Calculated properties

With PBEsol, we obtain for Ge3N8Si2Sn (C2) a unit-cell volume of 315.6 Å³ and a number of formula units Z of 2.

Calculations on TaTe5 (Cmcm) with rev-vdW-DF2 yield a unit-cell volume (24 atoms) of 738.0 Å³ and a volume per atom of 30.75 Å³.

Calculations on BaBrLuO6 (P312) with PBEsol yield a unit-cell volume of 139.1 Å³ and a number of formula units Z of 1.

With r2SCAN+rVV10, we obtain for B12H12Zn (P-1) a unit-cell volume (50 atoms) of 451.5 Å³.